First-principles data

r2SCAN+rVV10 predicts that the Mo(110)–rock salt-type SrO(001) interface has an equilibrium interfacial distance d0 of 2.44 Å. r2SCAN+rVV10 predicts that Ir(001) on Sc2O3(110) (bixbyite structure) has an equilibrium interfacial distance d0 of 1.61 Å. r2SCAN+rVV10 predicts that Sb(0001) on SrSnO3(001) (orthorhombic perovskite structure) has an equilibrium interfacial distance d0 of 1.78 Å. r2SCAN+rVV10 gives the Os(0001)–HfO2(100) (polar orthorhombic hafnia type) interface an equilibrium interfacial distance d0 of 1.84 Å. r2SCAN+rVV10 gives the Ce(111)–MnP-type PtSi(011) interface an equilibrium interfacial distance d0 of 1.92 Å. r2SCAN+rVV10 predicts that the Ta(110)–K2NiF4-type Sr2TiO4(001) interface has an equilibrium interfacial distance d0 of 2.31 Å. r2SCAN+rVV10 predicts that the CuAu(101)–TaN(110) (rock salt type) interface has an equilibrium interfacial distance d0 of 2.06 Å. r2SCAN+rVV10 predicts that the Pd(001)–β-NaFeO2-type MgSiN2(100) interface has an equilibrium interfacial distance d0 of 1.88 Å. r2SCAN+rVV10 predicts that the Au(111)–rhombohedral trifluoride-type AlF3(01−12) interface has an equilibrium interfacial distance d0 of 2.56 Å. r2SCAN+rVV10 gives the Pt(111)–Sr-terminated cubic perovskite-type SrVO3(001) interface an equilibrium interfacial distance d0 of 2.96 Å. r2SCAN+rVV10 gives Ru(0001) on Sr-ended SrHfO3(101) (orthorhombic perovskite structure) an equilibrium interfacial distance d0 of 2.39 Å. r2SCAN+rVV10 gives the Sn(100)–HfO2(001) (baddeleyite type) interface an equilibrium interfacial distance d0 of 2.15 Å. r2SCAN+rVV10 predicts that the Rh(111)–scheelite-type BaWO4(101) interface has an equilibrium interfacial distance d0 of 2.26 Å. r2SCAN+rVV10 gives the Mo(110)–rock salt-type CaO(001) interface an equilibrium interfacial distance d0 of 2.52 Å. r2SCAN+rVV10 predicts that the Ni(001)–orthorhombic perovskite-type SrHfO3(001) interface has an equilibrium interfacial distance d0 of 1.47 Å. r2SCAN+rVV10 predicts that the Ir(111)–Sr-terminated orthorhombic perovskite-type SrHfO3(101) interface has an equilibrium interfacial distance d0 of 2.52 Å. r2SCAN+rVV10 gives the Cr(110)–A-type sesquioxide-type La2O3(0001) interface an equilibrium interfacial distance d0 of 1.39 Å. r2SCAN+rVV10 gives the Pt(111)–fluorite-type SrF2(111) interface an equilibrium interfacial distance d0 of 2.53 Å. r2SCAN+rVV10 gives the AgMg(110)–Sr-terminated orthorhombic perovskite-type SrHfO3(101) interface an equilibrium interfacial distance d0 of 2.79 Å. r2SCAN+rVV10 predicts that the Mg(0001)–Co2Si-type Ni2Si(101) interface has an equilibrium interfacial distance d0 of 1.87 Å. r2SCAN+rVV10 predicts that Hf(0001) on InTaO4(010) (wolframite structure) has an equilibrium interfacial distance d0 of 1.22 Å. r2SCAN+rVV10 predicts that the Rh(111)–ilmenite-type ZnTiO3(0001) interface has an equilibrium interfacial distance d0 of 1.96 Å. r2SCAN+rVV10 gives the Cd(0001)–rock salt-type CaO(110) interface an equilibrium interfacial distance d0 of 2.65 Å. r2SCAN+rVV10 gives the NiAl(110)–SiC(11−20) (4H type) interface an equilibrium interfacial distance d0 of 1.94 Å.